tetragonal Ir$_{5}$Sc$_{2}$P$_{2}$ (space group P4/mmm, #123) by PBEsol with spin–orbit coupling → plasma frequency 3.2 eV, root mean square electron velocity on the Fermi surface 0.39 ×10⁶ m/s, ħω_ln 19 meV, ħω̄_2 25 meV, EPC constant λ × second moment of the phonon energy ⟨ω²⟩ 150 meV², median phonon energy weighted by α²F(ω)/ω 17 meV
hexagonal ZnCaOSe (space group P6$_{3}$mc, #186), for T = 300 K by r2SCAN → frequency at which the normalised accumulated lattice thermal conductivity reaches 50% 58 cm-1, frequency at which the normalised accumulated lattice thermal conductivity reaches 90% 192 cm-1
Cu2Si2As3P (space group Pmn21, #31) by r2SCAN → E$_{f}$ -0.09 eV atom⁻¹
tetragonal Cu$_{4}$U$_{2}$P$_{5}$ (space group I4/mmm, #139) by PET-OMat-S (machine-learned potential) → polycrystalline shear modulus in the Voigt-Reuss-Hill approximation 63.01 GPa, Young's modulus (Voigt–Reuss–Hill average) 161.4 GPa, C$_{11}$ 216.2 GPa, C$_{12}$ 71.68 GPa, C$_{13}$ 93.34 GPa, C$_{33}$ 162.0 GPa
orthorhombic GeIrSe (space group Pbca, #61) by self-consistent phonons (a learned potential corrected by r2SCAN+rVV10, on DFT's structure as the potential relaxed it when warm) → SCPH stabilisation temperature with a machine-learned force field corrected to the r2SCAN level 0.0 K, anharmonicity score at 300 K for classical nuclei from SCPH with an r²SCAN-corrected ML potential 0.14, SCPH static frequency of the lowest cell-doubling phonon at 300 K with an r2SCAN-corrected MLIP 37 cm-1, lowest static optical phonon frequency at Γ (SCPH, r²SCAN-corrected potential, 300 K) 59 cm-1, lowest optical ω$_{static}$(Γ), if polar (SCPH, 300 K, r2SCAN-corrected MLP) 59 cm-1, minimum static SCPH frequency in the supercell at 300 K with a machine-learned potential corrected to r2SCAN 37 cm-1
film of bismuth iridate (110) on silicon carbide (110) (F$\bar{4}$3m) by r2SCAN+rVV10 (remark: this method failed a lab check: work of separation) → work of separation per unit area 2.65 J/m2
Sr2ZnCoO4 (space group P21/c) by r2SCAN+U → density 5.49 g/cm3, energy relative to the most stable decomposition products 1 meV/atom
orthorhombic AlZn$_{6}$Mg$_{5}$ (space group Immm, #71) by r2SCAN → Drude plasma energy ħΩ_p 7.87 eV, square root of the mean-square Fermi velocity 11.7 ×10⁵ m/s, ρ$_{0}$ × λ 9.66 ×10⁻¹⁶ Ω m², min. plasma freq. 7.85 eV, maximum Drude plasma frequency 7.88 eV, ρλ along the most favorable axis 9.58 ×10⁻¹⁶ Ω m²
orthorhombic FeCrAs$_{2}$ (space group Pnnm, #58) by r2SCAN → V/N 16.1 Å3/atom
orthorhombic CuCsS$_{4}$ (space group P2$_{1}$2$_{1}$2$_{1}$, #19), interstitial hydrogen ($\mathrm{H_{i}}$) by r2SCAN+rVV10 with HSE06 band edges → emission FWHM at 300 K for electron capture in charge state 0 0.28 eV
palmierite-type barium orthovanadate by r2SCAN → length of lattice vector a 5.810 angstrom, lattice parameter c 21.468 angstrom; vs experimental value: a = 5.762, c = 21.29 Å (Sr3(PO4)2 type, single crystal, X-ray diffraction)
rhombohedral Ga$_{4}$HgAs$_{4}$Se (space group R3m, #160) by r2SCAN with spin–orbit coupling → VB spin splitting 1 meV, VB spin-splitting coefficient α 0.06 eV Å, conduction-band spin splitting 1 meV, coefficient α of the linear-in-k spin splitting in the conduction band 0.25 eV Å
Zr4ZnGa (space group P4/mcc) by r2SCAN → average interband contribution to Im(ε) in the 800–2500 nm range 41
cubic Pt$_{3}$Ta (space group Pm$\bar{3}$m, #221) by EAM (force field) → lowest ω$_{opt}$(Γ) (< 0 if imaginary) 85.90 cm-1
tetragonal Zr$_{2}$N$_{2}$O (space group I4/mmm, #139) by r2SCAN → lowest ω$_{opt}$(Γ) (< 0 if imaginary) 168.2 cm-1, average lattice thermal conductivity at 300 K 24.85 W/m-K, lattice thermal conductivity perpendicular to the c axis at 300 K 28.90 W/m-K, c-axis lattice thermal conductivity at 300 K 16.75 W/m-K, average κ$_{L}$ at 300 K (isotopically pure) 25.24 W/m-K
K8Sr8PbSn7HCl38F (space group P1) by r2SCAN+rVV10 → elastic shear modulus 13 GPa, modulus of elasticity 35 GPa
monoclinic GaCa$_{2}$N (space group P2$_{1}$/m, #11) by r2SCAN → ρλ product along the least favorable axis 781 ×10⁻¹⁶ Ω m²
tetragonal InZnYCa (space group P4mm, #99) by r2SCAN → imaginary dielectric function ε$_{2}$ (interband only) at 3 eV 12, imaginary dielectric function ε$_{2}$ (interband only) at 5 eV 4.7
monoclinic CdNa$_{2}$Si$_{2}$S$_{6}$ (space group Cc, #9) by r2SCAN → ⟨q$_{Bader}$⟩(Na) 0.88 e, ⟨q$_{Bader}$⟩(Cd) 0.94 e, ⟨q$_{Bader}$⟩(Si) 2.69 e, ⟨q$_{Bader}$⟩(S) -1.35 e
monoclinic In$_{3}$Nb$_{4}$Sc$_{2}$C$_{3}$ (space group C2/c, #15) by r2SCAN → Sc 3d PDOS at E$_{F}$ (states/eV/Sc atom) 0.54, Nb 4d PDOS at E$_{F}$ (states/eV/Nb atom) 0.83, In 5s PDOS at E$_{F}$ (states/eV/In atom) 0.027, In 5p PDOS at E$_{F}$ (states/eV/In atom) 0.16, C 2p PDOS at E$_{F}$ (states/eV/C atom) 0.061
tetragonal Al$_{2}$CuRu (space group P4/mmm, #123) by r2SCAN → reflectance (λ = 450 nm) 29 %, reflectance (λ = 550 nm) 51 %, reflectance (λ = 633 nm) 55 %, reflectance (λ = 650 nm) 56 %
RbVO(P2O7) (space group P21/c) by r2SCAN → energy above the convex hull 0.0 meV/atom, E$_{coh}$ 5.36 eV atom⁻¹, density 3.06 g/cm3
triclinic Hg$_{2}$NaO$_{2}$ (space group P$\bar{1}$, #2) by HSE06 → computed minimum direct band gap 2.17 eV, computed E$_{gap}$ with SO coupling 2.10 eV
Ti2InC (space group P63/mmc) by LDA → C$_{33}$ 278 GPa, C$_{44}$ 97.8 GPa, C$_{66}$ 120 GPa